Simulation summary

formula, symmetry, method, result
TcPt₃, "I4/mmm, tetragonal", r2SCAN meta-GGA, resistivity–mean free path product along the worst axis 23.5 ×10⁻¹⁶ Ω m²
SrPdSi, P21/c, r2SCAN meta-GGA, resistivity–mean free path product along the worst axis 46.3 ×10⁻¹⁶ Ω m²
HfZr3As4, P3m1, r2SCAN meta-GGA, resistivity–mean free path product along the worst axis 41.2 ×10⁻¹⁶ Ω m²
Y₂W₂C₃, "C2/m, monoclinic", r2SCAN meta-GGA, resistivity–mean free path product along the worst axis 44.2 ×10⁻¹⁶ Ω m²
Ca₂La₃Rh₂, "C2/m, monoclinic", r2SCAN meta-GGA, resistivity–mean free path product along the worst axis 53.6 ×10⁻¹⁶ Ω m²
Ag3SiSe4, I-42m, r²SCAN+rVV10, resistivity–mean free path product along the worst axis 29.0 ×10⁻¹⁶ Ω m²
Ca₂Cu₅Ga₅, "Pmmm, orthorhombic", r2SCAN meta-GGA, resistivity–mean free path product along the worst axis 17.2 ×10⁻¹⁶ Ω m²
La4Bi2SeS, Imma, r²SCAN+rVV10, resistivity–mean free path product along the worst axis 33.6 ×10⁻¹⁶ Ω m²
YRhAg2, I4/mmm, r2SCAN meta-GGA, resistivity–mean free path product along the worst axis 20.7 ×10⁻¹⁶ Ω m²
MnPd5In2, Fmmm, r2SCAN meta-GGA, resistivity–mean free path product along the worst axis 21.9 ×10⁻¹⁶ Ω m²
Ca₂GaSbP, "P2₁/m, monoclinic", r²SCAN+rVV10, resistivity–mean free path product along the worst axis 66.8 ×10⁻¹⁶ Ω m²
Ti₃Co₂Ga, "P4/mmm, tetragonal", r2SCAN meta-GGA, resistivity–mean free path product along the worst axis 19.8 ×10⁻¹⁶ Ω m²; current spin polarization 40 %
Rh₄AlSi₃, "R3, rhombohedral", r2SCAN meta-GGA, resistivity–mean free path product along the worst axis 16.0 ×10⁻¹⁶ Ω m²
BiPtAlO₆, "P-31c, trigonal", r2SCAN meta-GGA, resistivity–mean free path product along the worst axis 285 ×10⁻¹⁶ Ω m²
SrCaY2S4, P2/m, r2SCAN meta-GGA, resistivity–mean free path product along the worst axis 24.6 ×10⁻¹⁶ Ω m²
Hf₁₂In₃Bi, "P4/mmm, tetragonal", r2SCAN meta-GGA, resistivity–mean free path product along the worst axis 26.9 ×10⁻¹⁶ Ω m²
Rh₃Al₅, "Cmmm, orthorhombic", r2SCAN meta-GGA, resistivity–mean free path product along the worst axis 18.4 ×10⁻¹⁶ Ω m²
Fe₈GaGe₂, "Immm, orthorhombic", r2SCAN meta-GGA, resistivity–mean free path product along the worst axis 14.8 ×10⁻¹⁶ Ω m²; current spin polarization 71 %
Ca₂PdCu₄As₃, "P-4m2, tetragonal", r2SCAN meta-GGA, resistivity–mean free path product along the worst axis 67.4 ×10⁻¹⁶ Ω m²
SrRu₂C₂, "Fddd, orthorhombic", r2SCAN meta-GGA, resistivity–mean free path product along the worst axis 55.3 ×10⁻¹⁶ Ω m²
BaPd₂Ge₃, "Cmcm, orthorhombic", r2SCAN meta-GGA, resistivity–mean free path product along the worst axis 21.6 ×10⁻¹⁶ Ω m²
Lu₃Cu₃Ga₈, "Immm, orthorhombic", r2SCAN meta-GGA, resistivity–mean free path product along the worst axis 32.9 ×10⁻¹⁶ Ω m²
Mg₂Rh₂In, "Immm, orthorhombic", r2SCAN meta-GGA, resistivity–mean free path product along the worst axis 21.9 ×10⁻¹⁶ Ω m²
La₃Al₂Si₂, "C2/m, monoclinic", r2SCAN meta-GGA, resistivity–mean free path product along the worst axis 34.2 ×10⁻¹⁶ Ω m²
BiHfSe, P3m1, r²SCAN+rVV10, resistivity–mean free path product along the worst axis 211 ×10⁻¹⁶ Ω m²
MgTiIn, "Pmmn, orthorhombic", r2SCAN meta-GGA, resistivity–mean free path product along the worst axis 50.9 ×10⁻¹⁶ Ω m²
Ba4HfIr3O12, R-3m, r2SCAN meta-GGA, resistivity–mean free path product along the worst axis 81.9 ×10⁻¹⁶ Ω m²; current spin polarization -63 %
ZrPdGa₅, "P4/mmm, tetragonal", r2SCAN meta-GGA, resistivity–mean free path product along the worst axis 22.5 ×10⁻¹⁶ Ω m²
LaSc₂Zn₆, "P6/mmm, hexagonal", r2SCAN meta-GGA, resistivity–mean free path product along the worst axis 20.9 ×10⁻¹⁶ Ω m²; current spin polarization -2 %
Nb₂Co₂Ir, "P4/mbm, tetragonal", r2SCAN meta-GGA, resistivity–mean free path product along the worst axis 26.1 ×10⁻¹⁶ Ω m²
ZrAuGaSn, Pmmm, r2SCAN meta-GGA, resistivity–mean free path product along the worst axis 17.5 ×10⁻¹⁶ Ω m²
SrAu₂InAl, "I-4m2, tetragonal", r2SCAN meta-GGA, resistivity–mean free path product along the worst axis 17.3 ×10⁻¹⁶ Ω m²